Simulation summary

Ge3As2Te6 (No. 186) (scheme: MBD-FI, parts: layers) was studied in the tool for HSE06 with many-body dispersion, where its exfoliation energy in HSE06 without a dispersion term equals 0.1 meV/Å².